r²SCAN predicts that Ga5Ge (space group Cmmm) has a unit cell volume of 217.2 Å³, a number of formula units Z of 2 and a volume per atom of 18.10 Å³.
r2SCAN+U predicts that Cr2O3 (space group C2/m) has a unit cell volume (20 atoms) of 198.4 Å³ and a volume per atom of 9.920 Å³.
PBEsol predicts that Sb2Os2O7 (space group Fd-3m) has a unit cell volume of 1047 Å³ and a number of atoms in the cell of 88.
HSEsol predicts that BaFeF4 (space group Cmc21) has a unit cell volume of 356.2 Å³ and a number of atoms in the cell of 24.
r²SCAN predicts that BeAg2SnO4 (space group I-4) has a unit cell volume (Z = 2) of 207.0 Å³.
r²SCAN predicts that Tb2O3 (space group C2/c) has a unit cell volume (120 atoms) of 1831 Å³.
r²SCAN predicts that defect chalcopyrite ZnGa2Se4 has a unit cell volume (14 atoms) of 338.8 Å³.
PBEsol gives HfTiO4 (space group I-4m2) a unit cell volume of 150.8 Å³, a number of atoms in the cell of 12 and a volume per atom of 12.56 Å³.
HSE06 gives α-Zn3P2 (space group P42/nmc) a unit cell volume of 748.0 Å³, a number of formula units Z of 8 and a volume per atom of 18.70 Å³.
PET-OMat-S (machine-learned potential) predicts that Mg2MoO5 (space group Cmcm) has a unit cell volume of 393.4 Å³ and a number of formula units Z of 4.
PBEsol gives forsterite (Mg2SiO4) a unit cell volume (28 atoms) of 290.9 Å³ and a volume per atom of 10.39 Å³.
r2SCAN+D3(BJ) predicts that InGa2SbBi2 (space group P3m1) has a unit cell volume (6 atoms) of 196.1 Å³ and a volume per atom of 32.69 Å³.